We ran DFT (r2SCAN) on Sc6SbS4 in Cmcm and found that its volume of the conventional unit cell (44 atoms) is 852.7 Å³.
When FeNi in #221 is calculated with DFT-PBE, the volume of the conventional unit cell is 23.19 Å³, the number of formula units Z is 1 and the volume per atom is 11.59 Å³.
We ran DFT (r2SCAN) on Y$_2$OSe$_2$ in #62 and found that its volume of the conventional unit cell is 440.2 Å³ and its number of formula units Z is 4.
When InB$_4$N$_5$ in #160 is calculated with MACE-MPA-0 (machine-learned potential) (remark: doubtful: it relaxed to a cell whose proportions differ from the given one's by over 8%), the volume of the conventional unit cell (hexagonal axes) is 229.0 Å³ and the number of formula units Z is 3.